At the r2SCAN+U level, Ruddlesden-Popper Nd4Ni3O10 in P2_1/c, no. 14 (remark: 4f levels left out) shows a net magnetic moment excluding 4f moments of 4 μB per formula unit, a non-4f contribution to the magnetisation of 0.23 T and a percent spin polarization at the Fermi level excluding 4f moments of 100.

At the r2SCAN level, NdCr2B6 in Immm, no. 71 shows a net magnetic moment excluding 4f moments of 0.00 μB per formula unit.

According to r2SCAN+U, BaNdCuO2(BO3) in P4bm, no. 100 has a net magnetic moment excluding 4f moments of 0.00 μB per formula unit.

At the r2SCAN level, Pr6Fe13Pb in I4/mcm shows a net magnetic moment excluding 4f moments of 0.00 μB per formula unit.